1. Mg2RuH6 (111) surface in Fm-3m, cubic: r2SCAN+rVV10 E_surf 0.63 J/m^2